Computed values

| Formula | Symmetry | Case | Functional | Lowest optical phonon frequency at Γ (imaginary shown as negative) [1/cm] |
|---|---|---|---|---|
| YAgSSe | Cmm2, No. 35 | - | r²SCAN | 34.59 |
| AlGa3N3As | Cm, No. 8 | on the lattice of AlGa3N3P | GGA-PBEsol | 67.92 |